DFT results

Q: What does r2SCAN meta-GGA give for Mg6Cu16Si7 (Fm-3m, cubic)?
A: The volume of the conventional unit cell (116 atoms) is 1554 Å³ and the volume per atom is 13.40 Å³.

Task: estimate the HSEsol result for Ti2RuZn (P4/mmm, tetragonal).
Answer: volume of the conventional unit cell (4 atoms) 57.57 Å³ and volume per atom 14.39 Å³